Calculated properties

[PBEsol] Ba2UCuS6 (Fm-3m): bulk modulus = 69 GPa
[G₀W₀@r2SCAN, plus r2SCAN's shift by spin-orbit coupling] trigonal Ba₃Bi₂TeO₉ (P3̄c1), on the r2SCAN structure: theoretical least direct gap = 2.92 eV
[r2SCAN] rutile tin dioxide, vacancy–In defect pair (V_O–In_Sn): binding energy (positive if they attract) (In_Sn(-1) + v_O(+2) → In_Sn–v_O(+1)) = 1.24 eV
[r2SCAN] BaPdF5 (Immm), -0.5% biaxial strain in the (001) plane: lattice constant a = 4.368 Å, lattice constant b = 6.681 Å, lattice constant c = 8.939 Å, density = 4.312 g/cm³, mean distance to the nearest neighbour = 2.064 Å, shortest distance from Ba to its first shell of neighbours = 2.532 Å